Calculated properties

- Pd15Zn4Sb in P4/mmm: r2SCAN meta-GGA real permittivity ε′ at 633 nm -7.2, optical dielectric constant (imaginary part, 633 nm) 22